Computed values

[DFT (r2SCAN)] neodymium hafnate pyrochlore (remark: 4f moments left out): net magnetic moment = 0.00 μB/formula unit
[DFT-PBEsol] MnCo₂PdNi₄ in Pmmm (remark: another spin order may be lower): net magnetic moment = 8.83 μB/formula unit
[DFT (r2SCAN)] Nb₅Cr₄Fe in P4/mmm: net magnetic moment = 1.99 μB/formula unit
[DFT-PBEsol] VW₃ in Fm3̄m: net magnetic moment = 0.00 μB/formula unit